According to PBEsol, the (111) surface plane of tetragonal ScCoPd2 (P4/mmm) has a work function of 4.39 eV. At the r²SCAN level, the (001) surface of Nb2S (C2/m) shows a work function of 3.61 eV. At the PBEsol level, the (101) surface of Nb5VW4 (P4/mmm) (12.5 Å film) shows a work function of 3.92 eV. According to r²SCAN, the (001) surface plane of tetragonal Ba2S (P4/nmm) has a work function of 2.17 eV. At the r²SCAN level, the (10-10) surface of Ti6Sn5 (P63/mmc) (ending in Ti over Sn) shows a work function of 4.10 eV. At the PBEsol level, the (11-22) surface of AlB2-type TiB2 (P6/mmm) shows a work function of 4.38 eV. Measurements on TiB2 (P6/mmm) find a work function of 4.1 eV (298 K). At the r²SCAN level, the (001) surface of ScMn2BC (Cmcm) (ending in half a plane of ScB over Mn) shows a work function of 3.14 eV. According to r²SCAN, the (110) surface plane of tetragonal BiCu2O4 (I41/a) (O-terminated, with Bi beneath) has a work function of 5.39 eV.